Formula  Symmetry  System  Theory  Remark  Result
ordered Mo0.75W0.25  Fm-3m  -  LDA  -  frequency of the lowest Γ-point optical mode (negative values denote imaginary frequencies) 175.3 cm^-1
AuCs2CuI6(100) surface  I4/mmm  film thickness 12.1 Å  r2SCAN+D4  -  VBM depth below vacuum 5.75 eV
La2Sb  Pnma  -  vdW-DF3-opt2  -  electronic density of states near the Fermi level (within about 0.4 eV) 1.102 states/eV per atom
AlGaInN3  I2_12_12_1  -  r2SCAN  doubtful: a label or description may not fit the structure that was computed  relative energy vs. the Pmm2 ordering with 60% heteroatomic pairs -5.990 meV per atom
Al5Cu2Ni2Ru  P4mm  -  PBEsol+SOC  -  electronic density of states near the Fermi level (within about 0.2 eV) 0.281 states/eV per atom
CaY3Ag4  P4/mmm  -  r2SCAN  metallic, and in good metals electrons carry most of the heat  B/G ratio 2.37; longitudinal elastic wave velocity (vl) 3.94 km/s; transverse sound velocity 2.04 km/s; mean sound velocity vm 2.29 km/s; Debye temperature 236 K; minimal lattice thermal conductivity (k_min) 0.54 W/(m K)
ScNbO4  Cmc21  -  MACE-MPA-0 (machine-learned potential)  -  frequency of the lowest Γ-point optical mode (negative values denote imaginary frequencies) 50.73 cm^-1
ordered In0.75Ga1.25O3  Ia-3d  -  r2SCAN  -  average In Bader charge 2.00 e; average Ga Bader charge 1.95 e; average O Bader charge -1.31 e
alpha-O  -  -  HSE06+D3(BJ)  -  harmonic average of the effective mass of holes over crystal directions 4.773 m_e; max. atomic spin moment ms 0.834 Bohr magnetons
Cu3Na3Sb2  R-3m  -  HSE06  -  calculated E_gap 0.83 eV
Au3IrZn6  P2_1/m  -  r2SCAN  -  D(EF) with spin-orbit interaction 0.25 per eV per atom
CaYAuTe2Se  Cmcm  -  r2SCAN+rVV10  -  number of 4d electrons per yttrium atom in filled states 1.9; number of 5d electrons per gold atom in filled states 9.7; Au 5d-band center vs. VBM (occupied states) -4.36 eV; number of 5s electrons per tellurium atom in filled states 1.8; Te 5s-band center vs. VBM (occupied states) -11.24 eV; number of 5p electrons per tellurium atom in filled states 4.8
NaGd2WO6  C2/m  -  r2SCAN+U  -  shortest W–O bond length 1.92 Å; shortest Na–O bond length 2.22 Å; shortest Gd–O bond length 2.28 Å
GaN(11-20) (P6_3mc)/Sr2Sn(100) (Pnma) interface  -  -  r2SCAN+rVV10  -  work of separation 1.18 J/m^2; shortest interatomic distance across the interface 2.40 Å; interface dipole Δ 2.09 eV
Ni4P4VZr4  I4/m  -  r2SCAN  -  mean atomic volume 14.2 A^3/atom
YPd3Al2  P63/mmc  -  r2SCAN  -  intensity reflection coefficient at 450 nm 40 %; intensity reflection coefficient at 550 nm 43 %; intensity reflection coefficient at 633 nm 53 %; intensity reflection coefficient at 650 nm 56 %